DFT results

monoclinic Li3V2Mo4O11 (space group C2/m) was studied in r2SCAN+U+rVV10, where its magnetic moment per atom equals 0.00 μ_B/atom.

Within r2SCAN+rVV10, Tl2TeI6 (space group P21/c) is found to have a magnetic moment per atom of 0.00 μ_B/atom.

Within r2SCAN+rVV10, zinc-blende ZnSe (space group F-43m) is found to have a magnetic moment per atom of 0.00 μ_B/atom.

Within DFT (PBE), SrP2O3N2 (space group Pmn21) is found to have a magnetic moment per atom of 0.00 μ_B/atom.

cubic KIrO3 (space group Fd-3m) was studied in DFT (PBE), where its magnetic moment per atom equals 0.07 μ_B/atom.

Within r2SCAN meta-GGA, cubic tetrafluorogermane (space group I-43m) is found to have a magnetic moment per atom of 0.00 μ_B/atom.

Within r2SCAN meta-GGA, rhombohedral InBi2Cl (space group R3m) is found to have a magnetic moment per atom of 0.00 μ_B/atom.

rhombohedral Th2CN (space group R-3m) was studied in DFT (PBE), where its magnetic moment per atom equals 0.00 μ_B/atom.

Within DFT (PBE), trigonal NaNb2PTe2 (space group P-3m1) is found to have a magnetic moment per atom of 0.00 μ_B/atom.

rhombohedral KAsF6 (space group R-3) was studied in r2SCAN meta-GGA, where its magnetic moment per atom equals 0.00 μ_B/atom.

Within r2SCAN meta-GGA, orthorhombic RbTaB2O6 (space group Pmn2_1) is found to have a magnetic moment per atom of 0.00 μ_B/atom.

Within r2SCAN meta-GGA, Mn5PtSn2 (space group Amm2) is found to have a magnetic moment per atom of 0.00 μ_B/atom.

Within r2SCAN meta-GGA, monoclinic In2GaAlO6 (space group Cm) is found to have a magnetic moment per atom of 0.00 μ_B/atom.

Within r2SCAN meta-GGA, cubic Ca3AsCl3 (space group Pm-3m) is found to have a magnetic moment per atom of 0.00 μ_B/atom.

Within r2SCAN meta-GGA, Ga4B6O15 (space group R3) is found to have a magnetic moment per atom of 0.00 μ_B/atom.

tetragonal NaSc4P4 (space group P4/nmm) was studied in r2SCAN meta-GGA, where its magnetic moment per atom equals 0.00 μ_B/atom.

SrLaTaO5 (space group C2) was studied in r2SCAN+rVV10, where its magnetic moment per atom equals 0.00 μ_B/atom.

MoCrB4 (space group R-3m) was studied in r2SCAN meta-GGA, where its magnetic moment per atom equals 0.00 μ_B/atom.

monoclinic H4S3Br2 (space group C2) was studied in rev-vdW-DF2, where its magnetic moment per atom equals 0.00 μ_B/atom.

tetragonal Na3BiS4 (space group P-42_1c) was studied in r2SCAN+rVV10, where its magnetic moment per atom equals 0.00 μ_B/atom.

Within r2SCAN+rVV10, orthorhombic K3PtGe4 (space group Pmmn) is found to have a magnetic moment per atom of 0.00 μ_B/atom.

Within r2SCAN meta-GGA, trigonal LuHf2Rh2Sb3 (space group P3m1) is found to have a magnetic moment per atom of 0.00 μ_B/atom.

hexagonal Sc2MoB6 (space group P6/mmm) was studied in DFT (PBEsol), where its magnetic moment per atom equals 0.00 μ_B/atom.

orthorhombic SrCaI3 (space group Cmc2_1) was studied in r2SCAN+rVV10, where its magnetic moment per atom equals 0.00 μ_B/atom.

Within r2SCAN meta-GGA, cubic Cs2LiTlF6 (space group Fm-3m) is found to have a magnetic moment per atom of 0.00 μ_B/atom.

Within r2SCAN+U, monoclinic Mn3V2SbO12 (space group Cc) is found to have a magnetic moment per atom of 0.67 μ_B/atom.

PtCuBe2 (space group P4/mmm) was studied in r2SCAN+rVV10, where its magnetic moment per atom equals 0.00 μ_B/atom.

Within r2SCAN meta-GGA, orthorhombic Mg6CoGe2H6 (space group Immm) is found to have a magnetic moment per atom of 0.00 μ_B/atom.

Within r2SCAN+rVV10, monoclinic PbTaO4 (space group Cc) is found to have a magnetic moment per atom of 0.00 μ_B/atom.

trigonal Y2IrI2 (space group P-3m1) was studied in r2SCAN+rVV10, where its magnetic moment per atom equals 0.00 μ_B/atom.

tetragonal SrCaBrClF2 (space group P4mm) was studied in r2SCAN+rVV10, where its magnetic moment per atom equals 0.00 μ_B/atom.

Within r2SCAN meta-GGA, trigonal RaSn2 (space group P-3m1) is found to have a magnetic moment per atom of 0.00 μ_B/atom.